DFT results

alpha-Mn3O4 was studied in r²SCAN+U, where its largest altermagnetic band splitting equals 0.19 eV and its mean altermagnetic band splitting equals 0.038 eV.
CoPd2F6 (P42/mnm) was studied in r²SCAN+U, where its largest altermagnetic band splitting equals 0.20 eV, its mean altermagnetic band splitting equals 0.036 eV and its energy of the lowest non-altermagnetic order relative to the lowest altermagnetic order equals 10.6 meV per magnetic atom.
Within r2SCAN, NaMn4HO4 (I-4, no. 82) is found to have a largest altermagnetic band splitting of 0.41 eV, a mean altermagnetic band splitting of 0.117 eV and an energy of the lowest non-altermagnetic order relative to the lowest altermagnetic order of 6.4 meV per magnetic atom.
CsCrBr2Cl (Pbcn, no. 60) was studied in r²SCAN+rVV10, where its largest altermagnetic band splitting equals 0.01 eV, its mean altermagnetic band splitting equals 0.002 eV and its energy of the lowest non-altermagnetic order relative to the lowest altermagnetic order equals 0.7 meV per magnetic atom.